At the PBEsol+DMFT level, FeB in P-6m2 shows a coefficient of the T-linear term in the electronic heat capacity of 2.674 mJ/(mol K²). When FeB (Pnma) is measured, the Sommerfeld coefficient is 10.33 mJ/(mol K²). According to DFT-r2SCAN, Ge2Rh3Sr2 in Pmma, #51 has a distance to the convex hull of 70 meV per atom, a crystal binding energy relative to isolated atoms of 4.59 eV per atom, a DOS at the Fermi level of 0.50 per eV per atom, a band-structure Sommerfeld coefficient γ_band of 8.19 mJ/(mol K²) and a volumetric mass density of 6.87 g/cm³. According to a learned potential, harmonic, on a structure that the potential relaxed and DFT didn't, Na17Li3H2(CH3)2(CN2)8 in P1 has an upper-to-lower edge frequency ratio of the lowest phonon band gap (machine-learning potential, 1 if no gap) of 1.03, a MLIP zero-point energy E_ZPE of 107.0 meV per atom and a vibrational entropy at 298 K from a machine-learning potential of 1058 J/(mol K). According to DFT-r2SCAN, Cu3Ni3S8 in R-3m has a distance to the convex hull of 47 meV per atom, a crystal binding energy relative to isolated atoms of 3.86 eV per atom, a DOS at the Fermi level of 0.53 per eV per atom, a band-structure Sommerfeld coefficient γ_band of 17.4 mJ/(mol K²) and a volumetric mass density of 4.70 g/cm³. At the r2SCAN+rVV10 level, Ag2GaTe3 in Cc, #9 shows a distance to the convex hull of 52 meV per atom, a crystal binding energy relative to isolated atoms of 2.98 eV per atom, a DOS at the Fermi level of 0.49 per eV per atom, a band-structure Sommerfeld coefficient γ_band of 6.96 mJ/(mol K²), a volumetric mass density of 6.13 g/cm³ and a formation enthalpy with spin-orbit coupling of -0.168 eV per atom. According to r2SCAN+rVV10, amorphous Bi41La30W19Te10 oxide (remark: a learned potential made the glass) has a S_vib at room temperature of 3.20 k_B per atom and a zero-point energy of 57.1 meV per atom. According to r2SCAN+rVV10, harmonic, Ag2CdGeS4 in I-4 (element: Ge) has a ratio of the frequencies just above and just below the lowest phonon gap in r2SCAN (1 for a gapless spectrum) of 1.22, a zero-point vibrational energy (ZPVE) from the r2SCAN meta-GGA of 34.0 meV per atom, a r2SCAN vibrational entropy at 298 K of 296.0 J/(mol K), an average vibrational frequency of Ge (r2SCAN) of 206 1/cm, an average force constant of the Ge atoms from the r2SCAN meta-GGA of 246 N/m and a 1D u_rms(Ge) at 0 K (r2SCAN) of 0.0426 Å. According to PBEsol+DMFT, Ti2PtAgAl2 in P-6m2 has a coefficient of the T-linear term in the electronic heat capacity of 15.732 mJ/(mol K²). According to DFT-r2SCAN, Cu6MnZn5 in Immm, #71 has a distance to the convex hull of 18 meV per atom, a crystal binding energy relative to isolated atoms of 2.92 eV per atom, a DOS at the Fermi level of 0.26 per eV per atom, a band-structure Sommerfeld coefficient γ_band of 7.3 mJ/(mol K²) and a volumetric mass density of 8.38 g/cm³. At the DFT-r2SCAN level, Al5CrLa in P4/mmm, #123 shows a distance to the convex hull of 193 meV per atom, a crystal binding energy relative to isolated atoms of 3.80 eV per atom, a DOS at the Fermi level of 0.41 per eV per atom, a band-structure Sommerfeld coefficient γ_band of 6.79 mJ/(mol K²) and a volumetric mass density of 3.82 g/cm³. At the DFT-r2SCAN level, π-Cr3NNi2 shows a distance to the convex hull of 67 meV per atom, a crystal binding energy relative to isolated atoms of 4.31 eV per atom, a DOS at the Fermi level of 0.66 per eV per atom, a band-structure Sommerfeld coefficient γ_band of 9.36 mJ/(mol K²) and a volumetric mass density of 7.38 g/cm³. At the DFT-r2SCAN level, AgBi2ClS3 in P21/m, #11 shows an entropy of lattice vibrations at 50 K of 56.0 J/(mol K), an entropy of lattice vibrations at 100 K of 126.0 J/(mol K), an entropy of lattice vibrations at 200 K of 225.4 J/(mol K), an entropy of lattice vibrations at 298 K of 290.5 J/(mol K), an entropy of lattice vibrations at 600 K of 409.5 J/(mol K) and an entropy of lattice vibrations at 1000 K of 497.7 J/(mol K). At the DFT-r2SCAN level, Sr5Ca4 in I4/mmm shows a distance to the convex hull of 27 meV per atom, a crystal binding energy relative to isolated atoms of 1.90 eV per atom, a DOS at the Fermi level of 1.01 per eV per atom, a band-structure Sommerfeld coefficient γ_band of 21.42 mJ/(mol K²) and a volumetric mass density of 2.19 g/cm³. At the DFT-r2SCAN level, NbMnRh14 in P4/mmm shows a distance to the convex hull of 34 meV per atom, a crystal binding energy relative to isolated atoms of 5.54 eV per atom, a DOS at the Fermi level of 1.22 per eV per atom, a band-structure Sommerfeld coefficient γ_band of 45.9 mJ/(mol K²) and a volumetric mass density of 11.82 g/cm³. At the PBEsol+DMFT level, a (001) slab of CuO4Sr in P-1, #2 (18.4 Å thin film) shows a coefficient of the T-linear term in the electronic heat capacity of 3.942 mJ/(mol K²). At the r2SCAN, quasi-harmonic to first order, at constant pressure, with the electrons' part, if any level, BeMgO4Si in R3, #146 shows a r2SCAN isobaric heat capacity at room temperature of 107.1 J/(mol K). According to DFT-r2SCAN, LaOSe2Zr in C2/m, #12 has a distance to the convex hull of 123 meV per atom, a crystal binding energy relative to isolated atoms of 5.99 eV per atom, a DOS at the Fermi level of 0.06 per eV per atom, a band-structure Sommerfeld coefficient γ_band of 0.65 mJ/(mol K²) and a volumetric mass density of 6.27 g/cm³. At the DFT-r2SCAN level, Fe4Ge in I4/m, #87 shows a distance to the convex hull of 36 meV per atom, a crystal binding energy relative to isolated atoms of 4.54 eV per atom, a DOS at the Fermi level of 0.54 per eV per atom, a band-structure Sommerfeld coefficient γ_band of 6.40 mJ/(mol K²) and a volumetric mass density of 8.09 g/cm³. At the DFT-r2SCAN level, Al2BaZn in R-3m, #166 shows a distance to the convex hull of 85 meV per atom, a crystal binding energy relative to isolated atoms of 2.88 eV per atom, a DOS at the Fermi level of 0.58 per eV per atom, a band-structure Sommerfeld coefficient γ_band of 5.48 mJ/(mol K²) and a volumetric mass density of 4.07 g/cm³. According to PET-MAD, harmonic, at constant volume, on a structure that the potential relaxed and DFT didn't, Al2O6SnZn in Cm, #8 has a constant-volume heat capacity CV at 298 K (MLIP, harmonic approximation) of 177 J/(mol K). At the DFT-r2SCAN level, C5Zr6 in C2/m, #12 shows a distance to the convex hull of 0.0 meV per atom, a crystal binding energy relative to isolated atoms of 7.54 eV per atom, a DOS at the Fermi level of 0.23 per eV per atom, a band-structure Sommerfeld coefficient γ_band of 6.1 mJ/(mol K²) and a volumetric mass density of 6.39 g/cm³. At the r2SCAN+rVV10 level, Si0.95B0.05O0.07N1.27 glass (remark: a learned potential made the glass) shows a S_vib at room temperature of 1.182 k_B per atom and a zero-point energy of 113 meV per atom. At the PBEsol+DMFT level, La2ZrTiSi2 in P-4m2 shows a coefficient of the T-linear term in the electronic heat capacity of 23.304 mJ/(mol K²). According to r2SCAN+U, FeO6PdPt2 in Cmmm, #65 has an entropy of lattice vibrations at 50 K of 10 J/(mol K), an entropy of lattice vibrations at 100 K of 41 J/(mol K), an entropy of lattice vibrations at 200 K of 112 J/(mol K), an entropy of lattice vibrations at 298 K of 176 J/(mol K), an entropy of lattice vibrations at 600 K of 322 J/(mol K) and an entropy of lattice vibrations at 1000 K of 442 J/(mol K). At the DFT-r2SCAN level, GaRhZr in P63/mmc, #194 shows a distance to the convex hull of 77 meV per atom, a crystal binding energy relative to isolated atoms of 5.48 eV per atom, a DOS at the Fermi level of 0.61 per eV per atom, a band-structure Sommerfeld coefficient γ_band of 4.32 mJ/(mol K²) and a volumetric mass density of 8.88 g/cm³. According to DFT-r2SCAN, Ti5Mn4Sn in P4/mmm has a crystal binding energy relative to isolated atoms of 4.09 eV per atom, a DOS at the Fermi level of 0.93 per eV per atom, a band-structure Sommerfeld coefficient γ_band of 22.0 mJ/(mol K²), a volumetric mass density of 6.10 g/cm³ and a formation enthalpy with spin-orbit coupling of -0.134 eV per atom. According to DFT-r2SCAN, Au2CoSc5 in Pbam, #55 has a distance to the convex hull of 71 meV per atom, a crystal binding energy relative to isolated atoms of 4.50 eV per atom, a DOS at the Fermi level of 0.61 per eV per atom, a band-structure Sommerfeld coefficient γ_band of 11.52 mJ/(mol K²), a volumetric mass density of 7.08 g/cm³ and a formation enthalpy with spin-orbit coupling of -0.566 eV per atom. According to DFT-r2SCAN, YZr2Ir3 in P4/mmm has a distance to the convex hull of 58 meV per atom, a crystal binding energy relative to isolated atoms of 7.03 eV per atom, a DOS at the Fermi level of 0.75 per eV per atom, a band-structure Sommerfeld coefficient γ_band of 10.68 mJ/(mol K²), a volumetric mass density of 12.56 g/cm³ and a formation enthalpy with spin-orbit coupling of -0.874 eV per atom. At the PBEsol+DMFT level, As2NbTa in Pc, #7 shows a coefficient of the T-linear term in the electronic heat capacity of 0.368 mJ/(mol K²). At the DFT-r2SCAN level, PdRh6Ru in P4/mmm, #123 shows a distance to the convex hull of 34 meV per atom, a crystal binding energy relative to isolated atoms of 5.35 eV per atom, a DOS at the Fermi level of 1.12 per eV per atom, a band-structure Sommerfeld coefficient γ_band of 21.12 mJ/(mol K²) and a volumetric mass density of 12.39 g/cm³. According to DFT-r2SCAN, Cu2Sc2Sn in P4/mbm, #127 has a distance to the convex hull of 25 meV per atom, a crystal binding energy relative to isolated atoms of 4.29 eV per atom, a DOS at the Fermi level of 0.41 per eV per atom, a band-structure Sommerfeld coefficient γ_band of 4.85 mJ/(mol K²), a volumetric mass density of 6.25 g/cm³ and a formation enthalpy with spin-orbit coupling of -0.465 eV per atom. According to a learned potential, harmonic, at constant volume, without any electrons' part, on a structure that the potential relaxed and DFT didn't, LiRu2Si in Fm-3m, #225 has a constant-volume heat capacity CV at 298 K (MLIP, harmonic approximation) of 84.0 J/(mol K).